Within r2SCAN, orthorhombic BiCu2O4 in Fddd is found to have a μ_0M_s of 0.13 T.
An O substitutional on Sb in alpha-trimagnesium diantimonide (in the growth that favours it most) was studied in r²SCAN+rVV10 with HSE06 band edges, where its ΔHf (EF = E_VBM + Eg/2) equals 1.57 eV.